{"formula": "GaAs0.4375Sb0.5625/In0.25Ga0.75As0.5Sb0.5 heterostructure grown on InP(001)", "xc": "HSE06 with spin–orbit coupling", "electron barrier from the first layer into the second [eV]": -0.149, "hole barrier from the first layer into the second [eV]": -0.0159, "calculated first layer's gap [eV]": 0.693, "calculated second layer's gap [eV]": 0.527}
{"formula": "gallium nitride/In0.125Al0.75Ga0.125N heterostructure grown on GaN(0001)", "xc": "HSE06 with spin–orbit coupling", "electron barrier from the first layer into the second [eV]": 0.494, "calculated first layer's gap [eV]": 3.223, "calculated second layer's gap [eV]": 4.084}
{"formula": "Cd0.9375Mg0.0625S/In0.5625Al0.4375As heterostructure grown on Cd0.125Mg0.875Se(110)", "xc": "HSE06 with spin–orbit coupling", "remark": "this method failed a lab check: barrier for electrons", "electron barrier from the first layer into the second [eV]": 0.355}
{"formula": "In0.5Ga0.5As/InAs0.4375P0.5625 heterostructure grown on InP(001)", "xc": "HSE06 with spin–orbit coupling", "electron barrier from the first layer into the second [eV]": 0.088, "hole barrier from the first layer into the second [eV]": 0.157, "calculated first layer's gap [eV]": 0.652, "calculated second layer's gap [eV]": 0.896}
{"formula": "aluminum antimonide/Al0.5Ga0.5Sb heterostructure grown on GaSb(001)", "xc": "HSE06 with spin–orbit coupling", "electron barrier from the first layer into the second [eV]": -0.043, "hole barrier from the first layer into the second [eV]": -0.229, "calculated first layer's gap [eV]": 1.456, "calculated second layer's gap [eV]": 1.184}
{"formula": "In0.4375Ga0.5625As/AlAs0.625Sb0.375 heterostructure grown on InP(001)", "xc": "HSE06 with spin–orbit coupling", "electron barrier from the first layer into the second [eV]": 0.776, "hole barrier from the first layer into the second [eV]": 0.119, "calculated first layer's gap [eV]": 0.627, "calculated second layer's gap [eV]": 1.523}
{"formula": "In0.9375Ga0.0625P/In0.75Al0.25As0.75P0.25 heterostructure grown on InP(001)", "xc": "HSE06 with spin–orbit coupling", "electron barrier from the first layer into the second [eV]": -0.010, "hole barrier from the first layer into the second [eV]": -0.239, "calculated first layer's gap [eV]": 1.365, "calculated second layer's gap [eV]": 1.116}
{"formula": "Al0.75Ga0.25As/In0.3125Al0.6875P heterostructure grown on GaAs(001)", "xc": "HSE06 with spin–orbit coupling", "electron barrier from the first layer into the second [eV]": -0.267, "hole barrier from the first layer into the second [eV]": 0.392, "calculated first layer's gap [eV]": 1.961, "calculated second layer's gap [eV]": 2.087}
{"formula": "barium zirconate/Sr0.5Pb0.5Hf0.75Sn0.25O3 heterostructure grown on LaInO3(001)", "xc": "a dielectric-dependent hybrid with spin–orbit coupling", "remark": "this method failed a lab check: barrier for electrons", "electron barrier from the first layer into the second [eV]": 0.108}
{"formula": "GaAs0.3125Sb0.6875/In0.75Al0.25P heterostructure grown on InP(001)", "xc": "HSE06 with spin–orbit coupling", "electron barrier from the first layer into the second [eV]": 0.0556, "hole barrier from the first layer into the second [eV]": 1.05, "calculated first layer's gap [eV]": 0.652, "calculated second layer's gap [eV]": 1.76}
{"formula": "In0.0625Ga0.9375As0.8125P0.1875/Al0.125Ga0.875As heterostructure grown on GaAs(001)", "xc": "HSE06 with spin–orbit coupling", "electron barrier from the first layer into the second [eV]": 0.040, "hole barrier from the first layer into the second [eV]": 0.006, "calculated first layer's gap [eV]": 1.393, "calculated second layer's gap [eV]": 1.439}
{"formula": "strontium hafnate/SrHf0.25Sn0.75O3 heterostructure grown on PrScO3(001)", "xc": "a dielectric-dependent hybrid with spin–orbit coupling", "remark": "this method failed a lab check: barrier for electrons", "electron barrier from the first layer into the second [eV]": -1.163}
{"formula": "GaAs0.625P0.375/Al0.5625Ga0.4375As0.6875P0.3125 heterostructure grown on GaAs(110)", "xc": "HSE06 with spin–orbit coupling", "electron barrier from the first layer into the second [eV]": 0.114, "hole barrier from the first layer into the second [eV]": 0.303, "calculated first layer's gap [eV]": 1.548, "calculated second layer's gap [eV]": 1.966}
{"formula": "Hg0.6875Cd0.3125Te/Hg0.375Cd0.625S0.25Te0.75 heterostructure grown on CdTe(001)", "xc": "HSE06 with spin–orbit coupling", "electron barrier from the first layer into the second [eV]": 0.209, "hole barrier from the first layer into the second [eV]": 0.180, "calculated first layer's gap [eV]": 0.105, "calculated second layer's gap [eV]": 0.495}
{"formula": "Zn0.6875Cd0.3125Se/Zn0.5625Mg0.4375S0.1875Se0.8125 on Zn0.875Cd0.125Se(001)", "xc": "HSE06 with spin–orbit coupling", "electron barrier from the first layer into the second [eV]": 0.485, "hole barrier from the first layer into the second [eV]": 0.503, "calculated first layer's gap [eV]": 1.90, "calculated second layer's gap [eV]": 2.89}
{"formula": "GaAs/In0.1875Ga0.8125P on GaAs(001)", "xc": "HSE06 with spin–orbit coupling", "electron barrier from the first layer into the second [eV]": 0.190, "hole barrier from the first layer into the second [eV]": 0.354, "calculated first layer's gap [eV]": 1.304, "calculated second layer's gap [eV]": 1.849}
{"formula": "AlAs0.625P0.375/ZnSe0.9375Te0.0625 heterostructure grown on Ge(110)", "xc": "HSE06 with spin–orbit coupling", "remark": "this method failed a lab check: barrier for electrons", "electron barrier from the first layer into the second [eV]": -0.0404}
{"formula": "BiScO3/Ba0.5Sr0.5HfO3 on BaZr0.5Ti0.5O3(001)", "xc": "a dielectric-dependent hybrid with spin–orbit coupling", "remark": "this method failed a lab check: barrier for electrons", "electron barrier from the first layer into the second [eV]": 1.500}
{"formula": "In0.0625Al0.75Ga0.1875N/AlN on AlN(0001)", "xc": "HSE06 with spin–orbit coupling", "electron barrier from the first layer into the second [eV]": 0.754, "calculated first layer's gap [eV]": 4.446, "calculated second layer's gap [eV]": 5.636}
{"formula": "lanthanum indate/KTa0.75Nb0.25O3 heterostructure grown on PrScO3(001)", "xc": "a dielectric-dependent hybrid with spin–orbit coupling", "remark": "this method failed a lab check: barrier for electrons", "electron barrier from the first layer into the second [eV]": -1.59}
{"formula": "Zn0.8125Mg0.1875S0.3125Se0.6875/In0.3125Ga0.6875P0.9375Sb0.0625 on Ge(110)", "xc": "HSE06 with spin–orbit coupling", "remark": "this method failed a lab check: barrier for electrons", "electron barrier from the first layer into the second [eV]": 0.028}
{"formula": "germanium/GaAs0.0625P0.8125Sb0.125 heterostructure grown on Ge(110)", "xc": "HSE06 with spin–orbit coupling", "remark": "this method failed a lab check: barrier for electrons", "electron barrier from the first layer into the second [eV]": 0.223}
{"formula": "potassium niobate/La0.5Bi0.5ScO3 heterostructure grown on KNbO3(001)", "xc": "a dielectric-dependent hybrid with spin–orbit coupling", "remark": "this method failed a lab check: barrier for electrons", "electron barrier from the first layer into the second [eV]": 1.679}
{"formula": "Cd0.4375Mg0.5625S0.875Te0.125/Cd0.25Mg0.75S0.6875Te0.3125 heterostructure grown on InP(001)", "xc": "HSE06 with spin–orbit coupling", "electron barrier from the first layer into the second [eV]": 0.348, "hole barrier from the first layer into the second [eV]": -0.501, "calculated first layer's gap [eV]": 2.539, "calculated second layer's gap [eV]": 2.387}
{"formula": "In0.6875Ga0.3125Sb/In0.5Al0.5Sb heterostructure grown on In0.375Al0.625Sb(001)", "xc": "HSE06 with spin–orbit coupling", "electron barrier from the first layer into the second [eV]": 0.622, "hole barrier from the first layer into the second [eV]": 0.271, "calculated first layer's gap [eV]": 0.136, "calculated second layer's gap [eV]": 1.03}
{"formula": "In0.5Al0.5As0.8125Sb0.1875/indium phosphide heterostructure grown on In0.5Al0.5As(001)", "xc": "HSE06 with spin–orbit coupling", "electron barrier from the first layer into the second [eV]": -0.245, "hole barrier from the first layer into the second [eV]": 0.447, "calculated first layer's gap [eV]": 1.19, "calculated second layer's gap [eV]": 1.39}
{"formula": "In0.6875Al0.0625Ga0.25As/In0.5Al0.25Ga0.25As heterostructure grown on InP(001)", "xc": "HSE06 with spin–orbit coupling", "electron barrier from the first layer into the second [eV]": 0.259, "hole barrier from the first layer into the second [eV]": 0.166, "calculated first layer's gap [eV]": 0.578, "calculated second layer's gap [eV]": 1.00}
{"formula": "PbSn0.5Ti0.5O3/YAl0.5Lu0.5O3 heterostructure grown on YAl0.5Lu0.5O3(001)", "xc": "a dielectric-dependent hybrid with spin–orbit coupling", "remark": "this method failed a lab check: barrier for electrons", "electron barrier from the first layer into the second [eV]": 3.455}
{"formula": "Sr0.5Pb0.5SnO3/Ba0.5Ca0.5ZrO3 heterostructure grown on Sr0.5Pb0.5SnO3(001)", "xc": "a dielectric-dependent hybrid with spin–orbit coupling", "remark": "this method failed a lab check: barrier for electrons", "electron barrier from the first layer into the second [eV]": 1.292}
{"formula": "Zn0.8125Mg0.1875S0.1875Te0.8125/ZnTe on ZnTe(110)", "xc": "HSE06 with spin–orbit coupling", "electron barrier from the first layer into the second [eV]": 0.483, "hole barrier from the first layer into the second [eV]": -0.249, "calculated first layer's gap [eV]": 1.755, "calculated second layer's gap [eV]": 1.989}
{"formula": "aluminum antimonide/AlAs0.1875Sb0.8125 heterostructure grown on GaSb(001)", "xc": "HSE06 with spin–orbit coupling", "electron barrier from the first layer into the second [eV]": -0.113, "hole barrier from the first layer into the second [eV]": 0.098, "calculated first layer's gap [eV]": 1.456, "calculated second layer's gap [eV]": 1.441}
{"formula": "gallium nitride/In0.25Al0.125Ga0.625N heterostructure grown on GaN(0001)", "xc": "HSE06 with spin–orbit coupling", "electron barrier from the first layer into the second [eV]": -0.527, "calculated first layer's gap [eV]": 3.223, "calculated second layer's gap [eV]": 2.449}